According to PET-OMat-S (machine-learned potential), BeZn3Se3Te (#160) has a cell volume (hexagonal axes) of 564.4 Å³, a number of formula units Z of 3 and a volume per atom of 23.52 Å³.
According to vdW-DF-cx, K4ZnHgCl8 (#6) has a cell volume of 410.5 Å³, a number of atoms in the cell of 14 and a volume per atom of 29.32 Å³.